Within r²SCAN, PdLiAs (F4̄3m, #216) is found to have a unit-cell volume of 198.7 Å³ and a number of atoms in the cell of 12.

HgAsP (R3m, #160) was studied in r2SCAN+rVV10, where its volume of the unit cell (hexagonal axes, Z = 3) equals 223.0 Å³.

Within B3LYP, SnLa₂MgO₆ (R3̄, #148) is found to have a conventional cell volume (hexagonal axes) of 397.2 Å³ and a number of formula units Z of 3.

CrHf₂CN₂ (I4/mmm, #139) was studied in GGA-PBEsol (remark: not the ground state), where its unit-cell volume equals 129.4 Å³, its number of formula units Z equals 2 and its volume per atom equals 10.78 Å³.

SrNa₂Se₂ (P3̄m1, #164) was studied in PET-MAD-S 1.6 (machine-learned potential), where its conventional cell volume (5 atoms) equals 138.1 Å³.

W₂TeO₉ (Cmmm, #65) was studied in PET-OMat-S (machine-learned potential), where its unit-cell volume (Z = 2) equals 369.3 Å³ and its volume per atom equals 15.39 Å³.

Na2HgSn (Cmcm) was studied in r²SCAN, where its cell volume (Z = 4) equals 454.6 Å³.

ordered Sn₀.₅Ge₀.₅O₂ (I4₁/a, #88) was studied in GGA-PBEsol, where its volume of the unit cell equals 249.3 Å³, its number of atoms in the cell equals 24 and its volume per atom equals 10.39 Å³.

Within r²SCAN, Os₂WB (Pnma, #62) is found to have a cell volume (Z = 4) of 198.9 Å³.

Within r²SCAN, AuRb₅O₂Se (P4/mmm, #123) is found to have a unit cell volume (Z = 1) of 292.5 Å³.

Sr2MnReBi4 (I-4m2) was studied in GGA-PBE (remark: doubtful), where its cell volume V (Z = 2) equals 462.3 Å³.

Within PET-MAD-S 1.6 (machine-learned potential), C11b NbSi₂ (I4/mmm, #139) is found to have a volume of the conventional unit cell (6 atoms) of 87.33 Å³.